DFT results

rhombohedral BaCa2MgAg4 in R-3m, no. 166 by r²SCAN => mean Bader atomic volume of barium 32.5 Å3, mean Bader atomic volume of calcium 15.3 Å3, mean Bader atomic volume of magnesium 9.3 Å3, mean Bader atomic volume of silver 36.5 Å3
LaIr6Si4 in P-6m2 by r²SCAN => mean Bader atomic volume of lanthanum 18.1 Å3, mean Bader atomic volume of iridium 18.3 Å3, mean Bader atomic volume of silicon 9.3 Å3
rhombohedral YRhPd2Ga4 in R-3m, no. 166 by r²SCAN => mean Bader atomic volume of yttrium 16.8 Å3, mean Bader atomic volume of rhodium 16.7 Å3, mean Bader atomic volume of palladium 19.6 Å3, mean Bader atomic volume of gallium 15.5 Å3
monoclinic NaPb2MoF8 in P2/m, no. 10 by r2SCAN+U => mean Bader atomic volume of sodium 9.4 Å3, mean Bader atomic volume of lead 21.1 Å3, mean Bader atomic volume of molybdenum 13.0 Å3, mean Bader atomic volume of fluorine 15.3 Å3